alamosite (PbSiO3) by HSE06 → volume of the unit cell (Z = 12) 919.8 Å³, volume per atom 15.33 Å³
CaGaSb2 [R-3m, rhombohedral] by r²SCAN → volume of the conventional unit cell (hexagonal axes) 329.4 Å³, number of formula units Z 3
Al3CO2 [P3, trigonal] by r2SCAN+rVV10 → unit cell volume 743.0 Å³, number of atoms in the cell 72
K2CdSnBr6 [R3, rhombohedral] by PBEsol → cell volume (hexagonal axes, Z = 3) 1004 Å³, volume per atom 33.47 Å³
GaP by PET-MAD-S 1.6 (machine-learned potential) → volume of the conventional unit cell (Z = 4) 161.8 Å³, volume per atom 20.22 Å³
La7Ni3 [P6_3mc, hexagonal] by MACE-MPA-0 (machine-learned potential) → cell volume (Z = 2) 571.6 Å³, volume per atom 28.58 Å³
Zr4Ti4Cu3Ag [I4mm, tetragonal] by r²SCAN → volume of the unit cell (Z = 2) 427.3 Å³, volume per atom 17.80 Å³
MnP-type IrSi [Pnma, orthorhombic] by PBE → unit cell volume (8 atoms) 115.3 Å³
Ga4AsSb3 [Pmm2, orthorhombic] by HSE06 → conventional cell volume 218.8 Å³, number of atoms in the cell 8
Li7N2F [R-3m, rhombohedral] by r²SCAN → volume of the unit cell (hexagonal axes) 308.1 Å³, number of atoms in the cell 30
Pt2Ni6GeSi7 [Pm, monoclinic] by r²SCAN → cell volume 206.3 Å³, number of formula units Z 1
tetragonal SrCuO2 by r²SCAN → unit cell volume 52.62 Å³, number of formula units Z 1, volume per atom 13.15 Å³
TiIrAl [P-62m, hexagonal] by HISS+SOC → cell volume 133.5 Å³, number of formula units Z 3
RbNa4I5 [C2/m, monoclinic] by HSE06 → unit cell volume 751.1 Å³, number of formula units Z 2
Hf2NbSi [P4/mmm, tetragonal] by rSCAN → unit cell volume 73.45 Å³, number of atoms in the cell 4
Ga3NAs2 [I-4m2, tetragonal] by PBEsol → volume of the conventional unit cell 220.0 Å³, number of formula units Z 2
CF2OS [P2_1/c, monoclinic] by vdW-DF2 → unit-cell volume 304.3 Å³, number of formula units Z 4
ZrGeSi2O8 [Pm, monoclinic] by MACE-MPA-0 (machine-learned potential) → conventional cell volume 116.0 Å³, number of formula units Z 1
NaLiO2 [P3m1, trigonal] by r²SCAN → unit-cell volume 82.47 Å³, number of formula units Z 2
Ba4TaP4 [P4_2/nmc, tetragonal] by r2SCAN+rVV10 → cell volume V 577.1 Å³, number of formula units Z 2
SnO2 [I4/m, tetragonal] by r²SCAN → volume of the unit cell 364.0 Å³, number of atoms in the cell 24
Na2Ra2BaHgAs2S2 [P-3m1, trigonal] by r²SCAN → unit cell volume 329.2 Å³, number of atoms in the cell 10
Sr4As2ClBr [P-1, triclinic] by HSE06 → unit cell volume 509.6 Å³, number of atoms in the cell 16
BaSn3O4 [P-62c, hexagonal] by r²SCAN → unit cell volume 312.8 Å³, number of formula units Z 2, volume per atom 19.55 Å³